With r2SCAN+rVV10, we obtain for H2S [Pbcm] a highest phonon frequency ω_max of 2575 cm⁻¹, a maximum longitudinal phonon frequency at the Gamma point of 2572 cm⁻¹, a phonon band centre of 844 cm⁻¹, a Debye temperature θD from the average phonon frequency of 1619 K, a width of the largest phonon bandgap of 1278 cm⁻¹ and a ZPE of 157.0 meV atom⁻¹. In experiments on H2S (phase not stated), the Debye temperature is 130 K (calorimetric, from low-temperature heat capacity).

With HSE06 hybrid DFT, we obtain for Ca2HfO4 [Pbam] an ε_inf of 3.52, a refractive index n of 1.88, a birefringence Δn of 0.073, a reflectance in the transparent region below the gap of 0.093 and an electronic polarizability of 10.0 Å³ per formula unit.

With r2SCAN+rVV10 with HSE06 band edges, we obtain for a germanium-on-magnesium antisite (Ge(Mg)) in MgCdGe2As4 [I-4, no. 82] a ZPL (h⁺ capture at q = +1) of 0.64 eV, a relaxation energy for hole capture in charge state +1 of 0.23 eV, a mean phonon energy ħω for hole capture at q = +1 of 21 meV, a lower bound on the HR factor for hole capture at charge +1 of 11.3, a classical energy barrier for hole capture by multiphonon emission at charge +1 of 0.18 eV and an emission peak energy for radiative hole capture in charge state +1 of 0.41 eV.

With HSE06 hybrid DFT, we obtain for CsCdTlF4 [I4mm, no. 107] (same cell size and shape as CsMgTlF4) a lowest zone-center optical phonon frequency (negative if imaginary) of -33.33 cm⁻¹.